DFT results

r2SCAN+rVV10 predicts that hexagonal GaTeY$_{2}$ (P6$_{3}$/mmc) has a volume of the conventional unit cell of 223.3 Å³, a number of atoms in the cell of 8 and a volume per atom of 27.91 Å³.
DFT-LDA gives hexagonal AgAl$_{4}$ (P$\bar{6}$m2) a volume of the conventional unit cell of 158.6 Å³ and a number of atoms in the cell of 10.
PET-OMAD-S (machine-learned potential) gives Mg3SnO (Pm-3m) a unit cell volume (Z = 1) of 81.72 Å³.
GGA-PBEsol gives MgZnSiGeP4 (I-4) a unit cell volume of 324.5 Å³ and a number of formula units Z of 2.
GGA-PBE gives trigonal CdPbSSe (P3m1) a unit cell volume (Z = 1) of 131.3 Å³.
r²SCAN gives K5AuCl4 (C2/m) a cell volume V of 644.8 Å³ and a number of atoms in the cell of 20.
r2SCAN+rVV10 predicts that rhombohedral ISi$_{2}$ (R$\bar{3}$m) has a unit cell volume (hexagonal axes, 18 atoms) of 481.3 Å³ and a volume per atom of 26.74 Å³.
PET-OMat-S+D3(BJ) (machine-learned potential) gives orthorhombic Ga$_{3}$InN$_{4}$ (Pmm2) a unit cell volume of 99.84 Å³ and a number of formula units Z of 1.
SevenNet-l3i5 (machine-learned potential) gives monoclinic AlGa$_{4}$InN$_{6}$ (Cm) a conventional cell volume (24 atoms) of 292.2 Å³ and a volume per atom of 12.18 Å³.
MACE-MPA-0 (machine-learned potential) predicts that tetragonal Al$_{2}$Ca$_{4}$NbO$_{12}$Ta (I4/mmm) has a cell volume of 478.1 Å³ and a number of formula units Z of 2.
r²SCAN predicts that La2CuInSe5 (Cmc21) has a volume of the conventional unit cell (36 atoms) of 879.8 Å³ and a volume per atom of 24.44 Å³.
GGA-PBE predicts that simple cubic Ge has a volume of the conventional unit cell of 19.91 Å³ and a number of atoms in the cell of 1.
EAM (force field) gives tetragonal Ag$_{4}$Au$_{4}$Pt (I4/mmm) a unit cell volume (18 atoms) of 296.2 Å³ and a volume per atom of 16.45 Å³.
MACE-MPA-0 (machine-learned potential) gives monoclinic GePd$_{5}$ (C2/m) a conventional cell volume of 184.4 Å³ and a number of atoms in the cell of 12.
rVV10 gives H2AsPZrO6 (P3m1) a cell volume V (11 atoms) of 145.9 Å³.
rev-vdW-DF2 gives orthorhombic AlB$_{5}$P$_{6}$ (Amm2) a unit cell volume (Z = 2) of 406.8 Å³.
r²SCAN gives In3Ga2As4P (R3m) a unit cell volume (hexagonal axes) of 769.4 Å³ and a number of formula units Z of 3.
r²SCAN gives tetragonal CoLu$_{3}$Ni$_{2}$ (P4/mmm) a cell volume of 105.7 Å³ and a number of atoms in the cell of 6.
SCAN predicts that δ-HfN has a unit-cell volume of 90.97 Å³, a number of formula units Z of 4 and a volume per atom of 11.37 Å³.
r2SCAN+rVV10 gives orthorhombic BaHo$_{2}$Te$_{4}$ (Pnma) a volume of the conventional unit cell of 974.4 Å³, a number of formula units Z of 4 and a volume per atom of 34.80 Å³.
r²SCAN predicts that tetragonal BeGeN$_{2}$ (I$\bar{4}$2d) has a volume of the unit cell of 147.8 Å³ and a number of formula units Z of 4.
GGA-PBEsol predicts that Fe (Fm-3m) (remark: doubtful) has a unit cell volume (4 atoms) of 39.39 Å³ and a volume per atom of 9.848 Å³.
PET-OMAD-S+D3(BJ) (machine-learned potential) gives orthorhombic Ga$_{2}$N$_{5}$Sc$_{2}$Y (Imm2) a unit-cell volume (Z = 2) of 219.7 Å³ and a volume per atom of 10.99 Å³.
GGA-PBEsol predicts that TaNb3As2Bi2 (Pmm2) has a conventional cell volume (8 atoms) of 158.4 Å³.
r²SCAN predicts that trigonal Al$_{2}$K$_{2}$O$_{9}$Sb$_{2}$ (P$\bar{3}$c1) has a cell volume of 395.4 Å³, a number of formula units Z of 2 and a volume per atom of 13.18 Å³.
r²SCAN predicts that cubic CaF$_{6}$He$_{2}$Zr (Fm$\bar{3}$m) has a unit cell volume of 622.8 Å³ and a number of atoms in the cell of 40.
GGA-PBEsol predicts that monoclinic Mo$_{5}$N$_{8}$W$_{3}$ (Cm) has a cell volume of 316.9 Å³, a number of formula units Z of 2 and a volume per atom of 9.902 Å³.
GGA-PBE predicts that monoclinic Ge$_{5}$Si$_{4}$Sn (Cm) has a cell volume V of 470.3 Å³ and a number of formula units Z of 2.
DFT-LDA predicts that Ru2Al3 (I4/mmm) has a unit cell volume of 132.5 Å³, a number of atoms in the cell of 10 and a volume per atom of 13.25 Å³.
GGA-PBEsol gives tetragonal Au$_{2}$IrMg$_{3}$ (P4/mmm) a cell volume V of 97.98 Å³, a number of atoms in the cell of 6 and a volume per atom of 16.33 Å³.
MACE-MPA-0 (machine-learned potential) predicts that orthorhombic Al$_{3}$AsP$_{2}$ (Imm2) has a unit cell volume of 258.0 Å³, a number of atoms in the cell of 12 and a volume per atom of 21.50 Å³.
vdW-DF2 predicts that BaSrZn2SiGe (P3m1) has a cell volume V of 168.7 Å³ and a number of formula units Z of 1.